Calculated properties

When Be9Co2Si (P-4m2) is calculated with r²SCAN, the volume of the unit cell (Z = 1) is 96.72 Å³ and the volume per atom is 8.060 Å³.